orthorhombic La2Pd2Rh (space group Amm2, No. 38) was studied in r2SCAN, where its reflectance trough wavelength equals 570 nm and its reflectance at the dip equals 47 %.
Within r2SCAN, tetragonal Ag4Mg5Rh (space group P4/mmm, No. 123) is found to have a reflectance trough wavelength of 600 nm and a reflectance at the dip of 68 %.
hexagonal DyRh3Si2 (space group P6/mmm, No. 191) was studied in r2SCAN, where its reflectance trough wavelength equals 420 nm and its reflectance at the dip equals 36 %.
Within r2SCAN, tetragonal Al4LaY3 (space group P4/mmm, No. 123) is found to have a reflectance trough wavelength of 500 nm and a reflectance at the dip of 59 %.
SrNi2Al (space group P63/mmc) was studied in r2SCAN, where its reflectance trough wavelength equals 420 nm and its reflectance at the dip equals 47 %.
Y4SiI5 (space group C2/m) was studied in r²SCAN+rVV10, where its reflectance trough wavelength equals 410 nm and its reflectance at the dip equals 17 %.
Within r2SCAN, orthorhombic SnSr (space group Pnma, No. 62) is found to have a reflectance trough wavelength of 470 nm and a reflectance at the dip of 42 %.
monoclinic STe5Y6 (space group C2/m, No. 12) was studied in r²SCAN+rVV10, where its reflectance trough wavelength equals 460 nm and its reflectance at the dip equals 17 %.
Ba6In2OF (space group Fm-3m) was studied in r²SCAN+rVV10, where its reflectance trough wavelength equals 440 nm and its reflectance at the dip equals 33 %.
Within r2SCAN, hexagonal AlB4Zr (space group P6/mmm, No. 191) is found to have a reflectance trough wavelength of 450 nm and a reflectance at the dip of 40 %.
Within r2SCAN, orthorhombic CoFe3 (space group Cmcm, No. 63) is found to have a reflectance trough wavelength of 410 nm and a reflectance at the dip of 51 %.
cubic Ca6Ga2N (space group Fm-3m, No. 225) was studied in r2SCAN, where its reflectance trough wavelength equals 450 nm and its reflectance at the dip equals 37 %.
Within r2SCAN, Pt2CuSn (space group I4/mmm) is found to have a reflectance trough wavelength of 550 nm and a reflectance at the dip of 46 %.
hexagonal Hf3ScZr3 (space group P6_3/m, No. 176) was studied in r2SCAN, where its reflectance trough wavelength equals 740 nm and its reflectance at the dip equals 55 %.
Within r2SCAN, cubic Ni2TaZn (space group Fm-3m, No. 225) is found to have a reflectance trough wavelength of 740 nm and a reflectance at the dip of 37 %.
YRuPtGe2 (space group I-4m2) was studied in r2SCAN, where its reflectance trough wavelength equals 420 nm and its reflectance at the dip equals 37 %.
Within r2SCAN, orthorhombic B4CoZr (space group Pbam, No. 55) is found to have a reflectance trough wavelength of 500 nm and a reflectance at the dip of 40 %.
Within r2SCAN, tetragonal Ca2InSi2 (space group P4/mbm, No. 127) is found to have a reflectance trough wavelength of 610 nm and a reflectance at the dip of 42 %.
Within r2SCAN, tetragonal OsSc2Zn (space group P4/mmm, No. 123) is found to have a reflectance trough wavelength of 750 nm and a reflectance at the dip of 45 %.
Within r2SCAN, tetragonal CMn2Ti (space group P4/nmm, No. 129) is found to have a reflectance trough wavelength of 400 nm and a reflectance at the dip of 45 %.
orthorhombic RbSe6Th2 (space group Immm, No. 71) was studied in r²SCAN+rVV10, where its reflectance trough wavelength equals 440 nm and its reflectance at the dip equals 22 %.
Within r2SCAN, hexagonal Al9Co2Mg (space group P6/mmm, No. 191) is found to have a reflectance trough wavelength of 700 nm and a reflectance at the dip of 51 %.
cubic MgRhZnZr (space group F-43m, No. 216) was studied in r2SCAN, where its reflectance trough wavelength equals 700 nm and its reflectance at the dip equals 41 %.
Within r2SCAN, trigonal Ag2Ba3Pd2Zn4 (space group P-3m1, No. 164) is found to have a reflectance trough wavelength of 400 nm and a reflectance at the dip of 48 %.